Q: What does optB88-vdW give for VWGe2Si2 (P4/mmm)?
A: The conventional cell volume (Z = 1) is 87.23 Å³.

Task: estimate the optB88-vdW result for WSi2 (P6/mmm).
Answer: conventional cell volume 43.19 Å³, number of formula units Z 1 and volume per atom 14.39 Å³